Computed values

antiperovskite Nd3TlN
functional: PBE
unit cell volume (Z = 1): 128.2 Å³
volume per atom: 25.64 Å³

AgPt7Ge2 in Cm
functional: optB86b-vdW
unit cell volume (Z = 2): 330.5 Å³

LiZrIrSn in P4/nmm
functional: r2SCAN
unit cell volume: 142.1 Å³
number of formula units Z: 2
volume per atom: 17.76 Å³

Hf2ZrRu3Co3Al3 in Imm2
functional: vdW-DF3-opt1
unit cell volume: 340.7 Å³
number of atoms in the cell: 24

spinel CoNi2O4 in Fd-3m
functional: PBE+U
unit cell volume: 565.0 Å³
number of formula units Z: 8
volume per atom: 10.09 Å³

NaPdGa6 in P4/mmm
functional: PBE
unit cell volume: 159.2 Å³
number of formula units Z: 1
volume per atom: 19.90 Å³

BaN2 in P3_121
functional: rev-vdW-DF2
unit cell volume: 163.2 Å³
number of atoms in the cell: 9

BeCO3 in Pna2_1
functional: PBE
unit cell volume (20 atoms): 220.4 Å³
volume per atom: 11.02 Å³